DFT results

zinc monosulfide (ZnS) (space group #194) was studied in DFT (r2SCAN), where its cell volume (4 atoms) equals 65.65 Å³.

Within DFT (r2SCAN), B5PtSc2Ti2 (space group #63) is found to have a cell volume of 453.6 Å³, a number of formula units Z of 4 and a volume per atom of 11.34 Å³.

B2Mn2Sc (space group #139) was studied in DFT (r2SCAN), where its cell volume equals 109.9 Å³ and its number of formula units Z equals 2.

Within MACE-MPA-0 (machine-learned potential), KO6YZr2 (space group #123) is found to have a cell volume (Z = 1) of 142.5 Å³.

Mg5S4Se (space group #139) was studied in DFT (r2SCAN), where its cell volume equals 364.0 Å³, its number of formula units Z equals 2 and its volume per atom equals 18.20 Å³.

Within DFT-PBEsol, Cu3Ga (space group #225) is found to have a cell volume of 193.1 Å³ and a number of formula units Z of 4.

cubic antiperovskite CMgNi3 was studied in revTPSS, where its cell volume equals 53.86 Å³ and its number of formula units Z equals 1.

Within DFT-PBEsol, Rb2SrZn2Se4 (space group C2/m) is found to have a cell volume (18 atoms) of 517.3 Å³ and a volume per atom of 28.74 Å³.